- indium monophosphide, Ta_{i} migration, zinc-blende, 4+ charge state, unpaired electrons: 1: r²SCAN migration energy Em for 3D transport 1.88 eV
- ZrO2, Ru migration by the interstitial mechanism, monoclinic, charge +4, unpaired electrons: 2: RPA+ on HSE06's orbitals (remark: this method missed its lab check) ΔEm ([1 0 1] direction) 3.08 eV